| crystal | space group | theory | result |
|---|---|---|---|
| Al5AgTi | Cm, no. 8 | r2SCAN | unit cell volume 229.4 Å³; number of atoms in the cell 14; volume per atom 16.39 Å³ |
| ZrSeTe | P21/m, no. 11 | r2SCAN+D3(BJ) | cell volume V 172.5 Å³; number of formula units Z 2 |
| WAs2O7 | P21/c, no. 14 | r2SCAN | unit cell volume 570.8 Å³; number of atoms in the cell 40 |
| Rh | Fm-3m | AM05 | volume of the conventional unit cell (4 atoms) 54.01 Å³; volume per atom 13.50 Å³ |
| Bi2Au2O2SeS | Imma, no. 74 | r2SCAN | unit cell volume 610.9 Å³; number of atoms in the cell 32 |
| Hf2GaInN2Cl2 | P-3, no. 147 | r2SCAN | unit cell volume 942.7 Å³; number of formula units Z 6 |
| wurtzite ZnO | P63mc | r2SCAN | conventional cell volume (4 atoms) 47.49 Å³; volume per atom 11.87 Å³ |
| Zn2HgMg2O5 | R3m, no. 160 | MACE-MPA-0 (machine-learned potential) | unit cell volume (hexagonal axes) 400.4 Å³; number of formula units Z 3; volume per atom 13.35 Å³ |
| CuGe | P63/mmc | r2SCAN | unit cell volume (Z = 2) 61.00 Å³ |
| NbMoSe3Te | P3m1 | rVV10 | cell volume 140.5 Å³; number of formula units Z 1 |
| PaGe2Si | P42/mmc, no. 131 | r2SCAN | cell volume 149.1 Å³; number of formula units Z 2; volume per atom 18.64 Å³ |
| Be7HgSe6Te2 | Amm2 | PBEsol | cell volume V 619.5 Å³; number of atoms in the cell 32; volume per atom 19.36 Å³ |
| CdSiO3 | R-3 | LDA | cell volume V (hexagonal axes, 30 atoms) 303.3 Å³; volume per atom 10.11 Å³ |
| SnTi2O6 | Ima2, no. 46 | MACE-MPA-0 (machine-learned potential) | cell volume (36 atoms) 708.5 Å³ |
| Ru4Ge3Pb | R3, no. 146 | PBEsol | unit cell volume (hexagonal axes) 365.5 Å³; number of formula units Z 3 |
| InIr2Y5 | I4/mcm, no. 140 | r2SCAN | volume of the unit cell (Z = 4) 821.8 Å³; volume per atom 25.68 Å³ |